DFT (LDA) gives PbGeS₂ (R3̄m) a volume of the unit cell (hexagonal axes) of 259.0 Å³ and a number of atoms in the cell of 12.

DFT (r2SCAN) gives LaZrNi₄Ga₂ intermetallic (P6̄m2) a volume of the unit cell of 129.0 Å³, a number of formula units Z of 1 and a volume per atom of 16.13 Å³.

r²SCAN+rVV10 gives FrRbCu2Te2 (Cm) a volume of the unit cell (12 atoms) of 404.7 Å³.

DFT (r2SCAN) predicts that BaCuZn₂F₈ (barium copper zinc fluoride) (P1̄) has a volume of the unit cell (Z = 1) of 174.5 Å³.

DFT (LDA) predicts that Ru (Fm3̄m) has a volume of the unit cell (4 atoms) of 52.35 Å³.

DFT (r2SCAN) gives BaYPt₂P₂ (barium yttrium platinum phosphide) (P3̄m1) a volume of the unit cell (Z = 1) of 129.2 Å³ and a volume per atom of 21.54 Å³.

PET-OMAD-S (machine-learned potential) predicts that In3Al2NAs4 (R3m) has a volume of the unit cell (hexagonal axes, Z = 3) of 696.2 Å³.

BEEF-vdW predicts that Ti3MoRu2 (Cmmm) has a volume of the unit cell (12 atoms) of 180.6 Å³.

vdW-DF2 gives BaPbRuGe₂ (barium lead ruthenium germanide) (I4mm) a volume of the unit cell (Z = 2) of 271.9 Å³.

r²SCAN+rVV10 predicts that TiRu intermetallic (Cmmm) has a volume of the unit cell of 58.20 Å³ and a number of formula units Z of 2.

vdW-DF-cx gives BaMgGe (barium magnesium germanide) (F4̄3m) a volume of the unit cell of 387.2 Å³, a number of formula units Z of 4 and a volume per atom of 32.26 Å³.

DFT (PBEsol) predicts that W₂Ru₆SiGe₃ (I4mm) has a volume of the unit cell of 326.2 Å³, a number of formula units Z of 2 and a volume per atom of 13.59 Å³.

r²SCAN+D3(BJ) gives RuIrCuAl intermetallic (P4mm) a volume of the unit cell (4 atoms) of 51.60 Å³ and a volume per atom of 12.90 Å³.

DFT (PBEsol) gives ordered SnGe₀.₅Si₁.₅N₄ (Pm) a volume of the unit cell (14 atoms) of 174.3 Å³ and a volume per atom of 12.45 Å³.

hybrid DFT (HSE06) gives Sn₅Si₇ (tin silicide) (Cm) a volume of the unit cell (24 atoms) of 656.5 Å³.

DFT (r2SCAN) gives Pb₂PaO₄Cl (P4/mmm) a volume of the unit cell of 137.7 Å³, a number of atoms in the cell of 8 and a volume per atom of 17.21 Å³.

MACE-MPA-0 (machine-learned potential) predicts that SrCaCo₄Ga₃B (C2) has a volume of the unit cell (20 atoms) of 337.9 Å³.

DFT (PBEsol) predicts that Sc₂PtAgAl₄ intermetallic (Amm2) has a volume of the unit cell of 277.0 Å³, a number of formula units Z of 2 and a volume per atom of 17.31 Å³.

DFT (r2SCAN) predicts that RbAgPO₄ (P2/c) has a volume of the unit cell of 243.5 Å³, a number of formula units Z of 2 and a volume per atom of 17.39 Å³.

MACE-MPA-0 (machine-learned potential) gives cubic PbZrO₃ (Pm3̄m) a volume of the unit cell (5 atoms) of 74.46 Å³ and a volume per atom of 14.89 Å³.

optB86b-vdW gives NaGaP₂S₆ (P312) a volume of the unit cell of 215.7 Å³ and a number of formula units Z of 1.

r²SCAN+rVV10 predicts that Bi₄SnTe₇ (bismuth tin telluride) (P3̄m1) has a volume of the unit cell (12 atoms) of 413.3 Å³ and a volume per atom of 34.44 Å³.

HSEsol predicts that RbNb₂PSe₁₀ (Pc) has a volume of the unit cell of 760.5 Å³, a number of atoms in the cell of 28 and a volume per atom of 27.16 Å³.

PET-OMAD-S (machine-learned potential) predicts that Pd₂AuSi₄ (palladium gold silicide) (R3̄m) has a volume of the unit cell (hexagonal axes) of 338.5 Å³ and a number of atoms in the cell of 21.